First-principles data

When 1H-CaAlSi in P-6m2 is calculated with r²SCAN, the shear modulus is 43.4 GPa, the elastic modulus (E) is 105 GPa, the Poisson's ratio (μ) is 0.21, the density ρ is 2.36 g/cm3, the K is 55.3 GPa and the elastic anisotropy index Aᵁ is 0.44. When As2 Ge2 Te5 in P-3m1 is calculated with r2SCAN+rVV10, the shear modulus is 29.0 GPa, the elastic modulus (E) is 69.8 GPa, the Poisson's ratio (μ) is 0.21, the density ρ is 6.31 g/cm3, the K is 36.4 GPa and the elastic anisotropy index Aᵁ is 1.6. In the lab, it shows a density of 6.3 g/cm³ (trigonal, X-ray density). When Co4 Mn1 Nb1 in F-43m is calculated with r²SCAN, the shear modulus is 76 GPa and the elastic modulus (E) is 200 GPa. We ran r2SCAN+rVV10 on C12H10N2NiO4 in C2/c and found that its shear modulus is 3.7 GPa, its elastic modulus (E) is 10.1 GPa, its Poisson's ratio (μ) is 0.37, its density ρ is 1.60 g/cm3, its K is 12.1 GPa and its elastic anisotropy index Aᵁ is 4.7. When Li2 Nb1 O3 in Immm is calculated with r2SCAN+rVV10, the shear modulus is 103 GPa and the elastic modulus (E) is 253 GPa. We ran r²SCAN on Ga6 Y5 in Cmmm and found that its shear modulus is 51.5 GPa, its elastic modulus (E) is 125 GPa, its Poisson's ratio (μ) is 0.22, its density ρ is 5.64 g/cm3, its K is 73.8 GPa and its elastic anisotropy index Aᵁ is 0.28. When YbPd2Si2 in I4/mmm is calculated with r²SCAN, the shear modulus is 48.0 GPa, the elastic modulus (E) is 128 GPa, the Poisson's ratio (μ) is 0.33, the density ρ is 8.65 g/cm3, the K is 123 GPa and the elastic anisotropy index Aᵁ is 0.46. When Mn2Ru4N in P-3m1 is calculated with r²SCAN, the shear modulus is 149 GPa and the elastic modulus (E) is 370 GPa. We ran r²SCAN on Al1 Ca1 Ru1 in Imma and found that its shear modulus is 47 GPa and its elastic modulus (E) is 122 GPa. When La2Rh4GaGe3 in P-4m2 is calculated with r²SCAN, the shear modulus is 39.8 GPa, the elastic modulus (E) is 109 GPa, the Poisson's ratio (μ) is 0.37, the density ρ is 8.72 g/cm3, the K is 138 GPa and the elastic anisotropy index Aᵁ is 0.18. When Al8 Ce1 Fe4 in I4/mmm is calculated with r²SCAN, the shear modulus is 82 GPa. When C2 V3 in Cmcm is calculated with r²SCAN, the shear modulus is 173 GPa, the elastic modulus (E) is 432 GPa, the Poisson's ratio (μ) is 0.25, the density ρ is 6.06 g/cm3, the K is 287 GPa and the elastic anisotropy index Aᵁ is 0.04. We ran r²SCAN on Al1 Fe1 Ga1 in I4mm and found that its shear modulus is 98 GPa and its elastic modulus (E) is 231 GPa. When Co1 Ga3 in P4_2/mnm is calculated with r²SCAN, the shear modulus is 71 GPa and the elastic modulus (E) is 176 GPa. When Ge2 Ti2 W1 in P4/mbm is calculated with r²SCAN, the shear modulus is 88.2 GPa, the elastic modulus (E) is 227 GPa, the Poisson's ratio (μ) is 0.29, the density ρ is 9.12 g/cm3, the K is 174 GPa and the elastic anisotropy index Aᵁ is 1.3. We ran r2SCAN+rVV10 on WOBr4 (tungsten oxytetrabromide) in I4 and found that its shear modulus is 11.4 GPa, its elastic modulus (E) is 28.2 GPa, its Poisson's ratio (μ) is 0.24, its density ρ is 5.50 g/cm3, its K is 16.1 GPa and its elastic anisotropy index Aᵁ is 2.3. We ran r2SCAN+rVV10 on Ca2 N8 Si5 in Cc and found that its shear modulus is 97 GPa and its elastic modulus (E) is 245 GPa. We ran r²SCAN on LiPrGe in P-62m and found that its shear modulus is 39.8 GPa, its elastic modulus (E) is 96.7 GPa, its Poisson's ratio (μ) is 0.22, its density ρ is 5.32 g/cm3, its K is 56.2 GPa and its elastic anisotropy index Aᵁ is 0.30. We ran r²SCAN on Fe1 Ge1 La1 in P-1 and found that its shear modulus is 28 GPa and its elastic modulus (E) is 72 GPa. When NaAgO in I4/mmm is calculated with r²SCAN, the shear modulus is 20.3 GPa, the elastic modulus (E) is 53.8 GPa, the Poisson's ratio (μ) is 0.32, the density ρ is 4.77 g/cm3, the K is 50.0 GPa and the elastic anisotropy index Aᵁ is 1.2. When TmIn3 in Pm-3m is calculated with r²SCAN, the shear modulus is 25.7 GPa, the elastic modulus (E) is 67.7 GPa, the Poisson's ratio (μ) is 0.32, the density ρ is 8.91 g/cm3, the K is 62.7 GPa and the elastic anisotropy index Aᵁ is 0.03. When Hf1 P1 Sc1 Te1 in R3m is calculated with r²SCAN, the shear modulus is 56.5 GPa, the elastic modulus (E) is 141 GPa, the Poisson's ratio (μ) is 0.25, the density ρ is 7.44 g/cm3, the K is 95.0 GPa and the elastic anisotropy index Aᵁ is 0.30. When Be12 Fe1 in I4/mmm is calculated with r²SCAN, the shear modulus is 126 GPa, the elastic modulus (E) is 280 GPa, the Poisson's ratio (μ) is 0.11, the density ρ is 2.58 g/cm3, the K is 120 GPa and the elastic anisotropy index Aᵁ is 0.16. Measurements on it find a density of 2.446 g/cm³ (X-ray density). We ran r²SCAN on Ag1 Au1 Ca1 Mg1 in F-43m and found that its shear modulus is 14.2 GPa, its elastic modulus (E) is 39.4 GPa, its Poisson's ratio (μ) is 0.39, its density ρ is 7.28 g/cm3, its K is 60.5 GPa and its elastic anisotropy index Aᵁ is 0.02.